Computed values

When Ti3Cu (I4/mmm) is calculated with DFT-PBEsol, the density of states N(E) averaged over approximately EF ± 0.2 eV is 1.450 states/eV per atom, the average Fermi velocity is 1.863 10⁵ m/s, the Drude plasma energy ħω_p averaged over directions is 3.710 eV, the unscreened plasma energy in the basal plane is 3.942 eV, the Drude plasma energy ħω_p along the c axis is 3.196 eV and the direction-averaged ρλ is 8.994 10⁻¹⁶ Ω m².